Simulation summary

| Crystal | Symmetry | Method | Electron Frohlich coupling | Electron polaron binding [meV] | Electron polaron mass [m_e] | Hole Frohlich coupling | Hole polaron binding [meV] | Hole polaron mass [m_e] |
|---|---|---|---|---|---|---|---|---|
| rhombohedral RbTbS2 | #166 | r²SCAN+rVV10 and r²SCAN | 1.97 | 70 | 0.80 | 2.37 | 84 | 1.4 |